Within r2SCAN+U+rVV10, Rb$_3$Mn$_2$InCl$_9$ (rubidium manganese indium chloride) [P-3m1] is found to have a unit cell volume (Z = 1) of 405.3 Å³. SnGeSi$_{22}$ [P1] was studied in GFN1-xTB (tight binding), where its unit cell volume equals 537.3 Å³, its number of formula units Z equals 1 and its volume per atom equals 22.39 Å³. Within PBE+U, AgCdNiF$_6$ (silver cadmium nickel fluoride) [P-31c] is found to have a unit-cell volume of 253.3 Å³ and a number of formula units Z of 2. Pa2Ir3Al9 [Cmcm] was studied in DFT-PBEsol, where its volume of the conventional unit cell equals 925.1 Å³, its number of formula units Z equals 4 and its volume per atom equals 16.52 Å³.